Computed values

crystal	symmetry	system	method	remark	result	experimental value
Cs2KTlF6	C2/m	-	DFT-r2SCAN	-	distance to the next valence band 0.00 eV	-
Y2RhSbO7	Imma	-	r2SCAN shifted to the HSE06 gap	-	refractive index at long wavelengths 2.10; electronic permittivity 4.41; refractive index at 589 nm 2.16; birefringence at long wavelengths 0.062; birefringence at 589 nm 0.081; Abbe number 25	-
hexagonal AlN (101̄0) on a cubic GaN (100) substrate, lattice match 2	-	-	r2SCAN+rVV10 with HSE06 band edges	-	valence offset (film less substrate) -0.405 eV; conduction offset (film less substrate) 2.24 eV	the interface of GaN with AlN: valence band offset 0.57 eV (in size, listed as AlN/GaN, c-sapphire substrate), conduction band offset 2 eV (AlN's edge is the higher, ECR MBE film, in situ XPS)
ordered CuInSe₀.₅S₁.₅	C2, no. 5	conduction-band electrons	r2SCAN with spin–orbit coupling	The undoped crystal's own electrons and holes change the coefficient by 10 μV/K or more up to 10¹⁸ per cm³ at 600 K and up to 10¹⁹ at 900 K, and the second set's often at heavier doping and lower temperature too. Those values hang on the gap, and on giving electrons and holes the same relaxation time. r2SCAN usually makes a gap too narrow. HSE06 gives these bands a gap of 1.09 eV	Seebeck coefficient at 600 K (doping 1e+18 per cm³) -197 μV/K; Seebeck coefficient at 600 K (doping 1e+19 per cm³) -121 μV/K; Seebeck coefficient at 600 K (doping 1e+20 per cm³) -48 μV/K	-
β-MgCl2	P-3m1	-	GW (G0W0@r2SCAN)	-	calculated band gap 8.74 eV	MgCl2 (R-3m): band gap 9.2 eV
Sb₂S₂Se	R3̄m, no. 166	-	DFT (LDA)	without LO-TO splitting	highest zone-center phonon frequency 271 cm-1	-
In₃GaAl₂As₅P	Cm, no. 8	-	SCAN+rVV10	doubtful: it includes the strain energy of another functional's geometry	energy of mixing from In3GaAl2As6 and In3GaAl2P6 in the Cm structure -0.235 meV/atom	-
sulphur (S)	C222₁, no. 20	-	HSE06+D3(BJ)	-	calculated band gap 2.86 eV	S (Fddd): band gap 2.5 eV
La₃VO₆	Cmc2₁, no. 36	-	r2SCAN+U and HSE06	-	elastic constant (C44) 40.5 GPa; elastic constant (C55) 37.3 GPa; elastic constant (C66) 34.8 GPa	-
Ag2HgBr2I2	C2	Zn substituting for Ag (site 1 of 2), 1 in 10	DFT-r2SCAN	-	lattice constant a 8.809 Å; lattice constant b 12.28 Å; lattice constant c 6.306 Å; mean distance from the doped site to its 4 nearest neighbours 2.533 Å; change in volume per atom 0.271 %	-
LaZn₄	Cmcm, no. 63	-	PBEsol+D3	-	density of states within about 0.4 eV of the Fermi level 0.615 states/eV per atom	-
LaBeGe₂	Cmcm, no. 63	-	DFT-r2SCAN	-	interband ε2 (0.5 eV) 59; interband ε2 (0.75 eV) 44; interband ε2 (1 eV) 31; interband ε2 (1.25 eV) 21; interband ε2 (1.5 eV) 18; interband ε2 (2 eV) 20	-